{"compound": "Li3BO3", "space_group": "P21/c", "system": "Be on B's site, in the growth that favours it most", "method": "r²SCAN with HSE06 band edges", "remark": "further charges may be stable", "formation energy with the Fermi level at midgap [eV]": -0.40}
{"compound": "Ba3Lu4O9", "space_group": "R32", "system": "Zr on Lu's site, site 6c at 0 0 0.28, in the growth that favours it most", "method": "r²SCAN with HSE06 band edges", "remark": "The perfect crystal gains by a distortion that a defect or a carrier set off in another calculation, so it is probably unstable at 0 K, and these numbers are for the undistorted form", "formation energy with the Fermi level at midgap [eV]": -1.16}
{"compound": "AgGaSiS4", "space_group": "I-4", "system": "Ag vacancy, in the growth that favours it most", "method": "r²SCAN with HSE06 band edges", "remark": "further charges may be stable", "formation energy with the Fermi level at midgap [eV]": -0.24}
{"compound": "Sr2AlGeP", "space_group": "P21/m", "system": "Ni on Al's site, in the growth that favours it most", "method": "r²SCAN+rVV10 with HSE06 band edges", "formation energy with the Fermi level at midgap [eV]": 2.42}
{"compound": "C₂₀H₁₀BF₂N₃S₄", "space_group": "P1̄, No. 2", "system": "vacancy on the fluorine sublattice (V_F), 2i site at (0.4, 0.78, 0.13), in equilibrium with the host's decomposition products", "method": "r²SCAN+rVV10 with HSE06 band edges", "formation energy with the Fermi level at midgap [eV]": 1.37}
{"compound": "W2MoSe2S4", "space_group": "P-6m2", "system": "Nb on W's site, in the growth that favours it most", "method": "r²SCAN+rVV10 with HSE06 band edges", "formation energy with the Fermi level at midgap [eV]": -0.39}
{"compound": "strontium tin sulfide SrSnS₃", "space_group": "Pnma, No. 62", "system": "vacancy on the strontium sublattice (V_Sr), under the most favorable growth conditions for the defect", "method": "r²SCAN with HSE06 band edges", "remark": "further charges may be stable", "formation energy with the Fermi level at midgap [eV]": 1.50}
{"compound": "ilmenite-type MgSnO₃", "space_group": "R3̄, No. 148", "system": "aluminum-on-magnesium substitution (Al_Mg), under the most favorable growth conditions for the defect", "method": "r²SCAN with HSE06 band edges", "remark": "further charges may be stable", "formation energy with the Fermi level at midgap [eV]": -0.30}
{"compound": "Ag2GaAlS4", "space_group": "I-4", "system": "Ag vacancy, site 2c at 0 0.5 0.25, in the growth that favours it most", "method": "r²SCAN with HSE06 band edges", "remark": "further charges may be stable", "formation energy with the Fermi level at midgap [eV]": -0.03}
{"compound": "β-ZnP₂", "space_group": "P2₁/c, No. 14", "system": "carbon-on-phosphorus substitution (C_P), Wyckoff 4e, fractional coordinates (0.08, 0.74, 0.89), defect formation energy minimized over allowed chemical potentials", "method": "r²SCAN with HSE06 band edges", "formation energy with the Fermi level at midgap [eV]": 1.54}
{"compound": "Sn(PF₆)F", "space_group": "P1, No. 1", "system": "interstitial lithium atom (Liᵢ), under the most favorable growth conditions for the defect", "method": "r²SCAN+rVV10 with HSE06 band edges", "remark": "further charges may be stable", "formation energy with the Fermi level at midgap [eV]": 0.61}
{"compound": "spinel Y2MgS4", "space_group": "Fd-3m", "system": "interstitial S, in the growth that favours it most", "method": "r²SCAN with HSE06 band edges", "formation energy with the Fermi level at midgap [eV]": 1.18}